Computed values

Formula  Symmetry  Theory  Result
CrTi6C4Zr  P-6m2  PBE  volume of the unit cell 157.0 Å³; number of atoms in the cell 12; volume per atom 13.09 Å³
Pd3AgCu2  P-3m1  r²SCAN  volume of the unit cell 85.47 Å³; number of atoms in the cell 6
NiAlF6  R-3  r²SCAN  volume of the unit cell (hexagonal axes, 24 atoms) 259.6 Å³; volume per atom 10.82 Å³
PtIn8Pb2  P4/mmm  r²SCAN  volume of the unit cell (Z = 1) 292.8 Å³
Cs2Ga2Te3S  P1  PET-OMat-S+D3(BJ) (machine-learned potential)  volume of the unit cell (8 atoms) 302.6 Å³
half-Heusler MgPdSb  F-43m  r²SCAN  volume of the unit cell (12 atoms) 249.5 Å³
Hf2Ni  I4/mcm  r²SCAN  volume of the unit cell (Z = 4) 211.7 Å³
VMo3B4  Amm2  r²SCAN  volume of the unit cell (16 atoms) 159.7 Å³
Sn2BiScSe5  Cmc21  PET-OMAD-S (machine-learned potential)  volume of the unit cell 989.3 Å³; number of formula units Z 4
TiNb2Ru5Al2  P4/mmm  r²SCAN  volume of the unit cell 145.7 Å³; number of atoms in the cell 10
Sn2W2S3Se5  P3m1  rev-vdW-DF2  volume of the unit cell 266.7 Å³; number of formula units Z 1
Cd2ZnS2Se  I-4m2  r²SCAN  volume of the unit cell (Z = 2) 290.9 Å³; volume per atom 24.24 Å³